Sr3PbO4 (strontium lead oxide) (I4mm, #107) by LDA → unit-cell volume 256.1 Å³, number of formula units Z 2
antiperovskite Mg3NSb by LDA → conventional cell volume 79.05 Å³, number of atoms in the cell 5
Y2Cu2O5 (yttrium copper oxide) (Pm, #6) by r²SCAN+U → conventional cell volume 125.2 Å³, number of atoms in the cell 9
Sr5TaSb3O15 (P3m1, #156) by MACE-MPA-0 (machine-learned potential) → cell volume (24 atoms) 333.5 Å³
CoPt3Cu2 (P3m1) by PET-OMat-S (machine-learned potential) → unit cell volume (Z = 1) 83.05 Å³
CaOsCdH6 (calcium osmium cadmium hydride) (F-43m, #216) by r²SCAN+D3 → cell volume V (Z = 4) 341.3 Å³
Ca(OH)F (P21/m) by r²SCAN → unit-cell volume 90.72 Å³, number of atoms in the cell 8
Ag-Ni compound Ag7Ni3 (C2/m, #12) by MACE-MPA-0 (machine-learned potential) → unit cell volume (Z = 2) 318.3 Å³
TiPdSi (titanium palladium silicide) (Pnma, #62) by r²SCAN → cell volume V 176.4 Å³, number of atoms in the cell 12
infinite-layer SrCuO2 (P4/mmm, #123) by r²SCAN → conventional cell volume (4 atoms) 52.62 Å³
Ta2NbBiO10 (tantalum niobium bismuth oxide) (Pm, #6) by GGA-PBE → conventional cell volume 208.4 Å³, number of formula units Z 1
Fe-Co-Pd compound Fe2CoPd (P4/mmm, #123) by GGA-PBEsol → volume of the unit cell 48.49 Å³, number of atoms in the cell 4, volume per atom 12.12 Å³
Nb-Au compound Nb3Au (Pm-3n, #223) by r²SCAN+rVV10 → cell volume (8 atoms) 140.7 Å³, volume per atom 17.59 Å³
CeMnNiGe2 (cerium manganese nickel germanide) (I-4m2, #119) by MS-PBEl (remark: doubtful) → cell volume (Z = 2) 173.0 Å³
Co3PdZr2Si4 (cobalt palladium zirconium silicide) (C222, #21) by GGA-PBEsol → unit cell volume (Z = 2) 274.3 Å³
ordered MgCo2As0.5P1.5 (Amm2, #38) by HSE → unit cell volume 255.8 Å³, number of atoms in the cell 20
GeSiO4 (P321, #150) by MACE-MPA-0 (machine-learned potential) → unit cell volume 208.3 Å³, number of formula units Z 2
Pb4V2O4(Se2O5)(SeO3)4 (Fdd2, #43) by HSE06+D3 → volume of the conventional unit cell (264 atoms) 3897 Å³
ordered InSb0.25As0.75 (P-43m, #215) by MACE-MPA-0 (machine-learned potential) → unit-cell volume 250.7 Å³, number of atoms in the cell 8
LaSc2AlN4 (lanthanum scandium aluminum nitride) (I-4m2, #119) by PET-MAD-S 1.6 (machine-learned potential) → unit cell volume (Z = 2) 204.7 Å³
Sc3In2GaN6 (C2/m) by PET-OMat-S (machine-learned potential) → unit-cell volume 282.3 Å³, number of atoms in the cell 24
Yb-Cu-Bi compound YbCuBi (P6_3mc, #186) by r²SCAN+D4 → unit cell volume 136.6 Å³, number of formula units Z 2, volume per atom 22.76 Å³
Si2As2O (Cmc21) by GGA-PBEsol → unit cell volume 395.1 Å³, number of atoms in the cell 20
HgZn2S3 (mercury zinc sulfide) (Imm2, #44) by GGA-PBEsol → volume of the conventional unit cell (Z = 2) 252.0 Å³
Hg2SSe (Pmn21) by MACE-MPA-0 (machine-learned potential) → cell volume (8 atoms) 232.3 Å³, volume per atom 29.03 Å³
Nb (niobium) (Fd-3m, #227) by GGA-PBEsol → volume of the conventional unit cell (24 atoms) 438.5 Å³
SnSi7 (Amm2) by GFN1-xTB (tight binding) → unit cell volume (16 atoms) 367.6 Å³
MnScZr2S6 (manganese scandium zirconium sulfide) (R3, #146) by r²SCAN → conventional cell volume (hexagonal axes, Z = 3) 629.4 Å³, volume per atom 20.98 Å³
Cu2AlTlSe4 (copper aluminum thallium selenide) (I-4, #82) by PET-OMAD-S (machine-learned potential) → cell volume (16 atoms) 370.3 Å³
In3AlP3Sb (Amm2, #38) by LDA → unit cell volume 409.8 Å³, number of formula units Z 2
ordered In0.75Ga0.25P (Amm2, #38) by GGA-PBEsol → volume of the unit cell 384.3 Å³, number of atoms in the cell 16
CrNbCN (R3m) by GGA-PBE → unit-cell volume (hexagonal axes) 120.7 Å³, number of formula units Z 3